First-principles data

Formula  Symmetry  Functional  Result
O14Pb5Ti5  P1  r2SCAN+U  E_f -2.43 eV/atom
Ca2Sc3Bi4  P21/c  r2SCAN+rVV10  net spin moment 0.11 μB per atom
Pd2SiZn3  Fd-3m  DFT-r2SCAN  V/N 14.6 A^3/atom
GeLaP2  P-1  r2SCAN+rVV10  calculated band gap 0.11 eV